First-principles data

With r²SCAN, we obtain for monoclinic cesium tetrafluoroarsenate(III) in No. 5 a unit cell volume (Z = 2) of 255.7 Å³.
Calculations on rhombohedral GaInPSb in No. 160 with r²SCAN yield a volume of the conventional unit cell (hexagonal axes) of 657.7 Å³ and a number of atoms in the cell of 24.
Calculations on tetragonal NiTi2Si2 in No. 127 with r²SCAN yield a unit cell volume of 137.3 Å³ and a number of formula units Z of 2.
With r²SCAN, we obtain for hexagonal Pt3Mg2Y3 in No. 193 a conventional cell volume of 347.5 Å³ and a number of atoms in the cell of 16.
With r²SCAN+U, we obtain for orthorhombic GaFeMnO4 in No. 74 a unit cell volume of 302.4 Å³ and a number of atoms in the cell of 28.
With r²SCAN+rVV10, we obtain for rhombohedral GeSbAsTe in No. 160 a cell volume (hexagonal axes) of 323.9 Å³, a number of atoms in the cell of 12 and a volume per atom of 26.99 Å³.
With PET-OMat-S (machine-learned potential), we obtain for tetragonal manganese dioxide in No. 102 a volume of the unit cell of 58.59 Å³, a number of formula units Z of 2 and a volume per atom of 9.765 Å³.
Calculations on monoclinic Ta2TiSe4 in No. 12 with r²SCAN yield a volume of the unit cell of 279.2 Å³ and a number of formula units Z of 2.
With PBEsol, we obtain for CsCl-type cobalt aluminide a unit cell volume (Z = 1) of 22.49 Å³ and a volume per atom of 11.25 Å³.
With r²SCAN, we obtain for LuMnCoSi2 in I-4m2 a volume of the unit cell (Z = 2) of 148.0 Å³.
With PBEsol, we obtain for trigonal ScIn4BAs5N in No. 156 a unit cell volume (12 atoms) of 285.6 Å³.
Calculations on monoclinic TaHfMoZrC2N2 in No. 12 with PET-MAD-S 1.6 (machine-learned potential) yield a unit-cell volume (32 atoms) of 365.4 Å³.
Calculations on monoclinic B4TeSe3 in No. 6 with HSE06+D3 yield a conventional cell volume of 133.3 Å³ and a number of formula units Z of 1.
Calculations on monoclinic NiMnO4H2 in No. 14 with r²SCAN yield a cell volume V of 120.5 Å³ and a number of atoms in the cell of 16.
Calculations on ZrPtGeSi in Pmn21 with AM05 yield a unit cell volume of 130.8 Å³, a number of formula units Z of 2 and a volume per atom of 16.35 Å³.
Calculations on cubic ZrCa6Se8 in No. 225 with PET-OMAD-S (machine-learned potential) yield a unit cell volume of 1581 Å³ and a number of atoms in the cell of 60.